Computed values

At the r2SCAN meta-GGA level, tetragonal RuMgTeO6 (P42nm, #102) shows an energy above hull of 0.0 meV/atom, a cohesive energy of 4.62 eV/atom, a density of 5.95 g/cm³ and a formation energy with spin-orbit coupling of -1.574 eV/atom.